| compound | space group | case | theory | computed energy gap [eV] |
|---|---|---|---|---|
| LiScPb2O6 | R3 | - | M06-SX | 2.62 |
| La2Y2S3 | C2/m | - | HSE06 | 0.00 |
| ordered Ga0.75Al0.25P0.25As0.75 | Pmm2 | - | r2SCAN+D3(BJ) | 1.47 |
| ordered In0.8Al0.2P0.2Sb0.8 | R3m | at the lattice parameters of Ga4AlPSb4 | WC | 0.00 |